First-principles data

PBE run on Ni2 Pd1 (P-3m1) finished: unit cell volume = 37.78 Å³, number of formula units Z = 1
PET-MAD-S 1.6 (machine-learned potential) run on C1 Ge1 Si2 (R3m) finished: unit cell volume (hexagonal axes) = 181.8 Å³, number of atoms in the cell = 12
PBE run on Cu1 Ti1 (P-6m2) finished: unit cell volume (Z = 1) = 29.07 Å³
rMS-RPBEl run on Cd1 N2 Ta1 (P4/mmm) finished: conventional cell volume (4 atoms) = 47.40 Å³
r2SCAN run on CsGaSe2-mC64 finished: cell volume V (64 atoms) = 2074 Å³
r2SCAN run on Sr6NiAg (P-31c) finished: volume of the conventional unit cell (16 atoms) = 710.7 Å³
LDA run on Au1 Bi1 Pb1 (P3m1) finished: cell volume (3 atoms) = 81.00 Å³
HSE06 run on Na3H(CN2) (P63/mmc) finished: unit cell volume = 195.2 Å³, number of atoms in the cell = 14